Calculations on Zn2MnP2O8 [P-1] with r²SCAN+U yield a hole effective mass mh* at 17° to the [01−1] axis of 4.7 m0, a hole effective mass mh* at 22° to the [101] axis of 6.2 m0 and a hole effective mass mh* at 14° to the [1−1−1] axis of 10 m0.
With DFT (LDA), we obtain for CuGeBiTe [R3m] an elastic-constant Debye temperature TD of 188.3 K.
Calculations on LiFeH2P2O6 [I-42d] with r²SCAN+U yield a c-axis electron effective mass of 16 m0.
Calculations on AgHf2S4 [Fd-3m] with DFT-r2SCAN yield an Im ε_inter at ħω = 0.5 eV of 3.7, an Im ε_inter at ħω = 0.75 eV of 1.4, an Im ε_inter at ħω = 1 eV of 1.8, an Im ε_inter at ħω = 1.25 eV of 2.6, an Im ε_inter at ħω = 1.5 eV of 0.88 and an Im ε_inter at ħω = 2 eV of 0.49.